Within r²SCAN+rVV10, amorphous Se53Ge33Te14 (remark: a learned potential made the glass) is found to have a vibrational entropy (300 K) of 4.94 k_B per atom and a zero-point energy per atom of 27.0 meV per atom.